Simulation summary

NaYbS$_2$ in R-3m was studied in r2SCAN meta-GGA, where its plasma energy ħω_p equals 0.84 eV, its RMS Fermi velocity equals 1.08 ×10⁵ m/s, its bulk resistivity × electron mean free path equals 106 ×10⁻¹⁶ Ω m², its lowest plasma frequency ω$_p$ equals 0.32 eV, its maximum plasma frequency equals 1.00 eV and its product of resistivity and electron mean free path along the most favourable axis equals 78.2 ×10⁻¹⁶ Ω m².
Within r2SCAN meta-GGA, Y$_2$Pd$_5$Ag in I4/mmm is found to have a plasma energy ħω_p of 4.24 eV, an RMS Fermi velocity of 8.15 ×10⁵ m/s, a bulk resistivity × electron mean free path of 23.1 ×10⁻¹⁶ Ω m², a lowest plasma frequency ω$_p$ of 4.16 eV, a maximum plasma frequency of 4.29 eV and a product of resistivity and electron mean free path along the most favourable axis of 22.6 ×10⁻¹⁶ Ω m².
Within r2SCAN meta-GGA, Y$_2$MgGa$_9$ in P4/mmm is found to have a plasma energy ħω_p of 6.34 eV, an RMS Fermi velocity of 8.66 ×10⁵ m/s, a bulk resistivity × electron mean free path of 11.3 ×10⁻¹⁶ Ω m², a lowest plasma frequency ω$_p$ of 5.84 eV, a maximum plasma frequency of 6.58 eV and a product of resistivity and electron mean free path along the most favourable axis of 10.9 ×10⁻¹⁶ Ω m².
SrIrAl$_{11}$ in C2/m was studied in r2SCAN meta-GGA, where its plasma energy ħω_p equals 5.61 eV, its RMS Fermi velocity equals 7.90 ×10⁵ m/s, its bulk resistivity × electron mean free path equals 13.3 ×10⁻¹⁶ Ω m², its lowest plasma frequency ω$_p$ equals 4.23 eV, its maximum plasma frequency equals 6.80 eV and its product of resistivity and electron mean free path along the most favourable axis equals 9.31 ×10⁻¹⁶ Ω m².
Nb4SiSb2 in I4/mcm was studied in r2SCAN meta-GGA, where its plasma energy ħω_p equals 3.09 eV, its RMS Fermi velocity equals 3.39 ×10⁵ m/s, its bulk resistivity × electron mean free path equals 19.1 ×10⁻¹⁶ Ω m², its lowest plasma frequency ω$_p$ equals 2.66 eV, its maximum plasma frequency equals 3.82 eV and its product of resistivity and electron mean free path along the most favourable axis equals 14.3 ×10⁻¹⁶ Ω m².
Within r2SCAN meta-GGA, Y$_2$MnRu$_3$ in P6$_3$/mmc is found to have a plasma energy ħω_p of 3.41 eV, an RMS Fermi velocity of 3.27 ×10⁵ m/s, a bulk resistivity × electron mean free path of 15.8 ×10⁻¹⁶ Ω m², a lowest plasma frequency ω$_p$ of 2.10 eV, a maximum plasma frequency of 3.91 eV and a product of resistivity and electron mean free path along the most favourable axis of 12.6 ×10⁻¹⁶ Ω m².
MnV$_2$Te$_6$ in C2/m was studied in r²SCAN+rVV10, where its plasma energy ħω_p equals 1.96 eV, its RMS Fermi velocity equals 2.92 ×10⁵ m/s, its bulk resistivity × electron mean free path equals 46.0 ×10⁻¹⁶ Ω m², its lowest plasma frequency ω$_p$ equals 1.39 eV, its maximum plasma frequency equals 2.47 eV and its product of resistivity and electron mean free path along the most favourable axis equals 27.6 ×10⁻¹⁶ Ω m².
Within r2SCAN meta-GGA, Co$_6$Ni$_8$Pt in R-3 is found to have a plasma energy ħω_p of 5.93 eV, an RMS Fermi velocity of 3.86 ×10⁵ m/s, a bulk resistivity × electron mean free path of 7.17 ×10⁻¹⁶ Ω m², a lowest plasma frequency ω$_p$ of 4.86 eV, a maximum plasma frequency of 6.40 eV and a product of resistivity and electron mean free path along the most favourable axis of 5.90 ×10⁻¹⁶ Ω m².
spinel Ni$_3$O$_4$ was studied in r²SCAN+U, where its plasma energy ħω_p equals 2.82 eV, its RMS Fermi velocity equals 2.67 ×10⁵ m/s, its bulk resistivity × electron mean free path equals 18.4 ×10⁻¹⁶ Ω m² and its spin polarisation of the current equals 100 %.
Mg$_5$Hf in P4/mmm was studied in r2SCAN meta-GGA, where its plasma energy ħω_p equals 4.99 eV, its RMS Fermi velocity equals 7.22 ×10⁵ m/s, its bulk resistivity × electron mean free path equals 15.0 ×10⁻¹⁶ Ω m², its lowest plasma frequency ω$_p$ equals 3.87 eV, its maximum plasma frequency equals 5.47 eV and its product of resistivity and electron mean free path along the most favourable axis equals 12.8 ×10⁻¹⁶ Ω m².
Within r2SCAN meta-GGA, HfVAl in Imma is found to have a plasma energy ħω_p of 2.28 eV, an RMS Fermi velocity of 2.09 ×10⁵ m/s, a bulk resistivity × electron mean free path of 21.9 ×10⁻¹⁶ Ω m², a lowest plasma frequency ω$_p$ of 1.67 eV, a maximum plasma frequency of 2.58 eV and a product of resistivity and electron mean free path along the most favourable axis of 16.5 ×10⁻¹⁶ Ω m².
Within r2SCAN meta-GGA, Fe$_2$CuGe$_2$ in Pmma is found to have a plasma energy ħω_p of 2.19 eV, an RMS Fermi velocity of 2.94 ×10⁵ m/s, a bulk resistivity × electron mean free path of 34.0 ×10⁻¹⁶ Ω m², a lowest plasma frequency ω$_p$ of 2.06 eV, a maximum plasma frequency of 2.28 eV and a product of resistivity and electron mean free path along the most favourable axis of 31.0 ×10⁻¹⁶ Ω m².
Within r2SCAN meta-GGA, Ca$_3$Pd$_2$Au$_9$ in Immm is found to have a plasma energy ħω_p of 4.13 eV, an RMS Fermi velocity of 6.28 ×10⁵ m/s, a bulk resistivity × electron mean free path of 19.7 ×10⁻¹⁶ Ω m², a lowest plasma frequency ω$_p$ of 3.71 eV, a maximum plasma frequency of 4.42 eV and a product of resistivity and electron mean free path along the most favourable axis of 16.4 ×10⁻¹⁶ Ω m².
Within r2SCAN meta-GGA, ordered In$_{0.6}$Ga$_{0.4}$ in P4/mbm is found to have a plasma energy ħω_p of 7.73 eV, an RMS Fermi velocity of 11.6 ×10⁵ m/s, a bulk resistivity × electron mean free path of 10.0 ×10⁻¹⁶ Ω m², a lowest plasma frequency ω$_p$ of 7.39 eV, a maximum plasma frequency of 7.89 eV and a product of resistivity and electron mean free path along the most favourable axis of 9.62 ×10⁻¹⁶ Ω m².
Within r2SCAN meta-GGA, Ni$_3$Bi$_2$ in Ibam is found to have a plasma energy ħω_p of 3.05 eV, an RMS Fermi velocity of 2.82 ×10⁵ m/s, a bulk resistivity × electron mean free path of 16.4 ×10⁻¹⁶ Ω m², a lowest plasma frequency ω$_p$ of 2.07 eV, a maximum plasma frequency of 4.09 eV and a product of resistivity and electron mean free path along the most favourable axis of 9.37 ×10⁻¹⁶ Ω m².
FeNiPd$_4$ in C2/m was studied in r2SCAN meta-GGA, where its plasma energy ħω_p equals 5.93 eV, its RMS Fermi velocity equals 4.97 ×10⁵ m/s, its bulk resistivity × electron mean free path equals 9.13 ×10⁻¹⁶ Ω m², its lowest plasma frequency ω$_p$ equals 5.27 eV, its maximum plasma frequency equals 6.65 eV and its product of resistivity and electron mean free path along the most favourable axis equals 6.68 ×10⁻¹⁶ Ω m².
CaAu4Cd2 in I4/mmm was studied in r2SCAN meta-GGA, where its plasma energy ħω_p equals 5.49 eV, its RMS Fermi velocity equals 8.90 ×10⁵ m/s, its bulk resistivity × electron mean free path equals 16.5 ×10⁻¹⁶ Ω m², its lowest plasma frequency ω$_p$ equals 5.21 eV, its maximum plasma frequency equals 5.62 eV and its product of resistivity and electron mean free path along the most favourable axis equals 15.7 ×10⁻¹⁶ Ω m².
Within r2SCAN meta-GGA, Ni$_3$Ge$_2$S$_2$ in R-3m is found to have a plasma energy ħω_p of 3.11 eV, an RMS Fermi velocity of 2.98 ×10⁵ m/s, a bulk resistivity × electron mean free path of 17.4 ×10⁻¹⁶ Ω m², a lowest plasma frequency ω$_p$ of 2.88 eV, a maximum plasma frequency of 3.22 eV and a product of resistivity and electron mean free path along the most favourable axis of 16.1 ×10⁻¹⁶ Ω m².
Within r2SCAN meta-GGA, Ca3Al5 in P63/mmc is found to have a plasma energy ħω_p of 3.58 eV, an RMS Fermi velocity of 6.03 ×10⁵ m/s, a bulk resistivity × electron mean free path of 23.8 ×10⁻¹⁶ Ω m², a lowest plasma frequency ω$_p$ of 3.34 eV, a maximum plasma frequency of 3.69 eV and a product of resistivity and electron mean free path along the most favourable axis of 22.8 ×10⁻¹⁶ Ω m².
Within r2SCAN meta-GGA, La2CuAu3 in Fmmm is found to have a plasma energy ħω_p of 4.46 eV, an RMS Fermi velocity of 5.26 ×10⁵ m/s, a bulk resistivity × electron mean free path of 14.1 ×10⁻¹⁶ Ω m², a lowest plasma frequency ω$_p$ of 3.70 eV, a maximum plasma frequency of 4.92 eV and a product of resistivity and electron mean free path along the most favourable axis of 11.8 ×10⁻¹⁶ Ω m².
Ca$_2$NiAgN in P4/mmm was studied in r2SCAN meta-GGA, where its plasma energy ħω_p equals 3.25 eV, its RMS Fermi velocity equals 4.60 ×10⁵ m/s, its bulk resistivity × electron mean free path equals 22.6 ×10⁻¹⁶ Ω m², its lowest plasma frequency ω$_p$ equals 2.56 eV, its maximum plasma frequency equals 4.32 eV and its product of resistivity and electron mean free path along the most favourable axis equals 14.2 ×10⁻¹⁶ Ω m².
Dy$_2$CoGa$_8$ in P4/mmm was studied in r2SCAN meta-GGA, where its plasma energy ħω_p equals 5.10 eV, its RMS Fermi velocity equals 7.23 ×10⁵ m/s, its bulk resistivity × electron mean free path equals 14.6 ×10⁻¹⁶ Ω m², its lowest plasma frequency ω$_p$ equals 3.37 eV, its maximum plasma frequency equals 5.77 eV and its product of resistivity and electron mean free path along the most favourable axis equals 11.7 ×10⁻¹⁶ Ω m².
Pd$_{12}$Ag$_3$Sb in P4/mmm was studied in r2SCAN meta-GGA, where its plasma energy ħω_p equals 4.14 eV, its RMS Fermi velocity equals 3.29 ×10⁵ m/s, its bulk resistivity × electron mean free path equals 12.0 ×10⁻¹⁶ Ω m², its lowest plasma frequency ω$_p$ equals 3.87 eV, its maximum plasma frequency equals 4.27 eV and its product of resistivity and electron mean free path along the most favourable axis equals 11.4 ×10⁻¹⁶ Ω m².
Within r2SCAN meta-GGA, Zr$_2$Fe$_3$Al in P6$_3$/mmc is found to have a plasma energy ħω_p of 1.79 eV, an RMS Fermi velocity of 1.81 ×10⁵ m/s, a bulk resistivity × electron mean free path of 29.9 ×10⁻¹⁶ Ω m², a lowest plasma frequency ω$_p$ of 1.47 eV, a maximum plasma frequency of 1.93 eV and a product of resistivity and electron mean free path along the most favourable axis of 25.7 ×10⁻¹⁶ Ω m².
Within r2SCAN meta-GGA, Ba$_8$In$_2$Bi in C2/m is found to have a plasma energy ħω_p of 1.23 eV, an RMS Fermi velocity of 2.50 ×10⁵ m/s, a bulk resistivity × electron mean free path of 87.5 ×10⁻¹⁶ Ω m², a lowest plasma frequency ω$_p$ of 1.03 eV, a maximum plasma frequency of 1.49 eV and a product of resistivity and electron mean free path along the most favourable axis of 65.2 ×10⁻¹⁶ Ω m².
Cu$_2$AgAu$_2$Ga$_2$ in C2/m was studied in r2SCAN meta-GGA, where its plasma energy ħω_p equals 6.77 eV, its RMS Fermi velocity equals 10.2 ×10⁵ m/s, its bulk resistivity × electron mean free path equals 11.4 ×10⁻¹⁶ Ω m², its lowest plasma frequency ω$_p$ equals 6.12 eV, its maximum plasma frequency equals 7.45 eV and its product of resistivity and electron mean free path along the most favourable axis equals 9.72 ×10⁻¹⁶ Ω m².
Within r2SCAN meta-GGA, Pd2AgAl in P4/mmm is found to have a plasma energy ħω_p of 6.94 eV, an RMS Fermi velocity of 9.92 ×10⁵ m/s, a bulk resistivity × electron mean free path of 10.9 ×10⁻¹⁶ Ω m², a lowest plasma frequency ω$_p$ of 6.37 eV, a maximum plasma frequency of 7.95 eV and a product of resistivity and electron mean free path along the most favourable axis of 9.03 ×10⁻¹⁶ Ω m².
MnFe$_3$ in P-6m2 was studied in r2SCAN meta-GGA, where its plasma energy ħω_p equals 6.31 eV, its RMS Fermi velocity equals 4.93 ×10⁵ m/s, its bulk resistivity × electron mean free path equals 8.12 ×10⁻¹⁶ Ω m², its lowest plasma frequency ω$_p$ equals 6.27 eV, its maximum plasma frequency equals 6.33 eV and its product of resistivity and electron mean free path along the most favourable axis equals 7.54 ×10⁻¹⁶ Ω m².
Within r2SCAN meta-GGA, La$_3$MgPd$_8$ in R3m is found to have a plasma energy ħω_p of 2.64 eV, an RMS Fermi velocity of 3.84 ×10⁵ m/s, a bulk resistivity × electron mean free path of 28.2 ×10⁻¹⁶ Ω m², a lowest plasma frequency ω$_p$ of 2.26 eV, a maximum plasma frequency of 2.81 eV and a product of resistivity and electron mean free path along the most favourable axis of 24.7 ×10⁻¹⁶ Ω m².
Y2Rh6P in Fm-3m was studied in r2SCAN meta-GGA, where its plasma energy ħω_p equals 4.28 eV, its RMS Fermi velocity equals 3.57 ×10⁵ m/s and its bulk resistivity × electron mean free path equals 10.4 ×10⁻¹⁶ Ω m².
Within r2SCAN meta-GGA, PdPt3Au in C2/m is found to have a plasma energy ħω_p of 5.03 eV, an RMS Fermi velocity of 3.78 ×10⁵ m/s, a bulk resistivity × electron mean free path of 8.41 ×10⁻¹⁶ Ω m², a lowest plasma frequency ω$_p$ of 3.44 eV, a maximum plasma frequency of 6.13 eV and a product of resistivity and electron mean free path along the most favourable axis of 5.99 ×10⁻¹⁶ Ω m².
Within r2SCAN meta-GGA, LaY2Cu2 in P4/mbm is found to have a plasma energy ħω_p of 3.43 eV, an RMS Fermi velocity of 2.94 ×10⁵ m/s, a bulk resistivity × electron mean free path of 13.3 ×10⁻¹⁶ Ω m², a lowest plasma frequency ω$_p$ of 3.38 eV, a maximum plasma frequency of 3.53 eV and a product of resistivity and electron mean free path along the most favourable axis of 13.0 ×10⁻¹⁶ Ω m².